Simulation summary

LaZnPO in P4/nmm, no. 129, phosphorus-on-oxygen antisite (P_O), under the most favorable growth conditions for the defect; r2SCAN with HSE06 band edges; defect formation energy with EF halfway between the VBM and CBM: 3.63 eV
LaRhBr in R3̄m, no. 166; r2SCAN+rVV10; Fermi-level DOS projected onto La 5d orbitals (per eV per La atom): 0.007; Fermi-level DOS projected onto La 4f orbitals (per eV per La atom): 0.003; Fermi-level DOS projected onto Rh 4d orbitals (per eV per Rh atom): 0.093; Fermi-level DOS projected onto Br 4p orbitals (per eV per Br atom): 0.001
La₃Mg₂Zn₇ in R3̄m, no. 166; DFT (r2SCAN); Fermi-level density of states: 0.68 per eV per atom
Sc₂MgGeC in P4/mmm, no. 123; DFT (r2SCAN); CIELAB lightness: 75; CIELAB a* (+ red, − green): -1; b* value: -1; C*: 1
S replacing As at the interface between In₀.₅Al₀.₅As and the In₀.₅Ga₀.₅As(001) substrate, sheet concentration of 1.44×10¹⁴ atoms/cm²; hybrid DFT (HSE06); segregation energy E_seg from the In₀.₅Ga₀.₅As interior: 0.02 eV; segregation energy E_seg from the In₀.₅Al₀.₅As interior: -0.04 eV; E(dopant in In₀.₅Al₀.₅As) − E(dopant in In₀.₅Ga₀.₅As): 0.06 eV
MgInZrN3 in P3m1; DFT (r2SCAN); volume per atom: 13 Å³ per atom
ordered Pb₄SnSe₃Te₀.₅S₁.₅ in Pm, no. 6; DFT (PBEsol); mass density: 7.783 g/cm^3; average distance from each atom to its closest neighbor: 2.990 angstrom; lattice parameter a: 7.388 angstrom; lattice parameter b: 4.284 angstrom; c lattice constant: 17.66 angstrom; angle between the a and c axes of the conventional cell: 98.11 deg
Hg₃Te₂Cl₂ in I2₁3, no. 199, holes; r2SCAN + SOC; (S²σ/τ)_max at room temperature: 28 ×10¹⁰ W/(m K² s); (S²σ/τ)_max at T = 600 K: 36 ×10¹⁰ W/(m K² s); (S²σ/τ)_max at T = 900 K: 37 ×10¹⁰ W/(m K² s)
In(SeO₃)F in P2₁/m, no. 11; DFT (r2SCAN); per-atom electron population of the occupied O(2p) states: 4.8; VBM-referenced center of mass of the occupied O 2p partial DOS: -2.70 eV; per-atom electron population of the occupied F(2p) states: 5.6; VBM-referenced center of mass of the occupied F 2p partial DOS: -3.34 eV
Cs₃TiF₇ in P4/mbm, no. 127; hybrid DFT (HSE06); computed direct band gap: 5.18 eV; computed band gap in the presence of spin-orbit coupling: 5.17 eV
yttrium vanadate (YVO₄) in Cmcm, no. 63, silicon substitutional on vanadium (Si_V); r2SCAN with HSE06 band edges (remark: further charges may be stable); (0/-) defect level above the top of the valence band: 1.22 eV; (0/-) defect level below the bottom of the conduction band: 3.66 eV
LaPd9In2 in P4/mmm; DFT (r2SCAN); electric field gradient Vzz at La: -2.76 ×10²¹ V/m²; La-site field-gradient asymmetry parameter: 0.00; La quadrupolar coupling constant CQ (absolute value): 13.7 MHz; highest ν_NQR(La): 2.94 MHz; electric field gradient Vzz at In: -1.10 ×10²¹ V/m²; In-site field-gradient asymmetry parameter: 0.00